First-principles data

* Ca₃Ag [No. 187]: r2SCAN N(E) within ~0.2 eV of E_F 0.842 states/eV per atom, direction-averaged Drude plasma frequency 3.916 eV, unscreened plasma energy in the basal plane 3.557 eV, ħω_p,c 4.548 eV, direction-averaged ρλ 19.44 10⁻¹⁶ Ω m², basal-plane ρλ 21.83 10⁻¹⁶ Ω m²
* titanium pyrophosphate (TiP₂O₇) [No. 14]: r2SCAN minimum P–O interatomic distance 1.51 Å, minimum Ti–O interatomic distance 1.91 Å
* BiCoSbO6 [P42nm], at 600 K: r2SCAN+U phonon frequency at which cumulative κ_lat reaches 50% of the total 66 cm^-1, phonon frequency at which cumulative κ_lat reaches 90% of the total 160 cm^-1
* CsKAuP [No. 11]: r2SCAN+rVV10 electron effective mass for density of states calculations 0.42 m₀, effective density of states in the conduction band at 300 K 6.9e+18 cm^-3, energy separation to the next conduction band 0.71 eV, hole effective mass m_h* 2.8 m₀, m_h* (DOS) 4.3 m₀, effective density of states in the valence band at 300 K 2.2e+20 cm^-3
* ZrNb₂MoS₈ [No. 156]: vdW-DF3-opt2 N(E) within ~0.4 eV of E_F 0.461 states/eV per atom
* aluminum nitride (AlN) [No. 160], -1.6% uniaxial strain along [0001]: r2SCAN length of lattice vector a 3.102 Å, lattice parameter c 37.05 Å, ρ 3.307 g cm⁻³, average nearest-neighbor distance 1.879 Å, min. N–1NN distance 1.871 Å, longest N–X distance (X = first-shell neighbor) 1.888 Å; vs expt.: unstrained AlN (hexagonal, P63mc): density 3.25 g/cm³ (293 K)
* Sr₃La₃Si₄ [No. 38]: r2SCAN electron population outside the atomic regions per formula unit 0.29
* NdCuAg [C2/m], (31-2) surface: r2SCAN surface energy per unit area 1.05 J/m2
* SrAgLiGe₂ [No. 119]: r2SCAN+SOC N(E) within ~0.2 eV of E_F 0.322 states/eV per atom
* Ca3Y2ScTe6 [C2/m]: r2SCAN+rVV10 Ca 3d partial density of states at the Fermi level per eV per Ca atom 0.27, Y 4d partial density of states at the Fermi level per eV per Y atom 1.03, Sc 3d partial density of states at the Fermi level per eV per Sc atom 1.82, Te 5s partial density of states at the Fermi level per eV per Te atom 0.004, Te 5p partial density of states at the Fermi level per eV per Te atom 0.060
* SrAlSb [No. 62]: r2SCAN+rVV10 modulus of rigidity 23.9 GPa, Young modulus 60.2 GPa, lateral contraction ratio ν 0.26, ρ 4.32 g cm⁻³, B 41.3 GPa, universal anisotropy index A^U 0.43
* HfMoFe4 [F-43m]: r2SCAN average Hf Bader charge 1.49 e, average Mo Bader charge -0.05 e, average Fe Bader charge -0.36 e